Simulation summary

Formula & Symmetry & Method & Remark & Net magnetic moment per formula unit [μB] \\
\hline
Li3MgCr2Pd18 & I4mm & DFT-r2SCAN & not the ground state & 6.2 \\
Sr$_{2}$K$_{2}$NiO$_{2}$Se$_{2}$ & I4/mmm & DFT-PBEsol & another spin order may be lower & 1.19 \\